compound  space group  theory  remark  result
TlNbF₈  P1̄, triclinic  r²SCAN+rVV10  -  unit cell volume 340.2 Å³; number of formula units Z 2
HgAlBSnO6  R3  hybrid DFT (HSE06)  -  unit-cell volume (hexagonal axes, Z = 3) 357.9 Å³
cubic cadmium telluride  F4̄3m, cubic  DFT (PBEsol)  doubtful  volume of the conventional unit cell 271.0 Å³; number of formula units Z 4
In3GaPSb3  R3m  DFT (PBEsol)  -  unit cell volume (hexagonal axes) 736.9 Å³; number of formula units Z 3; volume per atom 30.70 Å³